crystal & symmetry & method & result \\
\hline
V4Rh3Ir2 & C2/m & r2SCAN & average Bader volume per V atom 9.5 Å^3; average Bader volume per Rh atom 15.9 Å^3; average Bader volume per Ir atom 18.5 Å^3 \\
Hf2Al3C4 & P63/mmc & r2SCAN & average Bader volume per Hf atom 11.5 Å^3; average Bader volume per Al atom 4.1 Å^3; average Bader volume per C atom 17.5 Å^3 \\
Hf2Ti4Sn3N3 & C2/c & r2SCAN & average Bader volume per Hf atom 13.5 Å^3; average Bader volume per Ti atom 10.3 Å^3; average Bader volume per Sn atom 25.5 Å^3; average Bader volume per N atom 12.2 Å^3 \\
Mg6ZnCoO8 & P4/mmm & r2SCAN+U & average Bader volume per Mg atom 4.5 Å^3; average Bader volume per Zn atom 8.4 Å^3; average Bader volume per Co atom 8.8 Å^3; average Bader volume per O atom 13.3 Å^3 \\
Li4Sn3Se8 & R-3m & r2SCAN & average Bader volume per Li atom 4.0 Å^3; average Bader volume per Sn atom 16.6 Å^3; average Bader volume per Se atom 36.0 Å^3 \\
rhombohedral Cr2Se3 & R-3 & r2SCAN & average Bader volume per Cr atom 10.7 Å^3; average Bader volume per Se atom 27.0 Å^3 \\
LiAg2AsS4 & I-42m & r2SCAN & average Bader volume per Li atom 4.1 Å^3; average Bader volume per Ag atom 22.4 Å^3; average Bader volume per As atom 14.8 Å^3; average Bader volume per S atom 28.6 Å^3 \\
Ir2AgB2 & I4/mmm & r2SCAN & average Bader volume per Ir atom 17.0 Å^3; average Bader volume per Ag atom 15.8 Å^3; average Bader volume per B atom 5.3 Å^3 \\
AgZnAl2 & R-3m & r2SCAN & average Bader volume per Ag atom 20.3 Å^3; average Bader volume per Zn atom 18.0 Å^3; average Bader volume per Al atom 12.8 Å^3 \\
Pb3SeS2 & C2/c & r2SCAN+rVV10 & average Bader volume per Pb atom 24.8 Å^3; average Bader volume per Se atom 31.4 Å^3; average Bader volume per S atom 28.5 Å^3 \\
Fe2Ni5Rh4 & C2/m & r2SCAN & average Bader volume per Fe atom 10.3 Å^3; average Bader volume per Ni atom 11.0 Å^3; average Bader volume per Rh atom 14.7 Å^3 \\
Sc8AgGa2 & C2/m & r2SCAN & average Bader volume per Sc atom 16.1 Å^3; average Bader volume per Ag atom 39.0 Å^3; average Bader volume per Ga atom 36.3 Å^3 \\
Ba2SmInTe5 & Cmc21 & r2SCAN+rVV10 & average Bader volume per Ba atom 28.7 Å^3; average Bader volume per Sm atom 20.3 Å^3; average Bader volume per In atom 23.3 Å^3; average Bader volume per Te atom 45.7 Å^3 \\
LaCuTeS & P21/c & r2SCAN & average Bader volume per La atom 21.3 Å^3; average Bader volume per Cu atom 14.6 Å^3; average Bader volume per Te atom 33.9 Å^3; average Bader volume per S atom 25.3 Å^3 \\
Mg5AgGa4 & P4/mmm & r2SCAN & average Bader volume per Mg atom 6.5 Å^3; average Bader volume per Ag atom 30.5 Å^3; average Bader volume per Ga atom 30.5 Å^3 \\
Sr2Pd3Si2 & C2/m & r2SCAN & average Bader volume per Sr atom 19.6 Å^3; average Bader volume per Pd atom 23.2 Å^3; average Bader volume per Si atom 19.8 Å^3 \\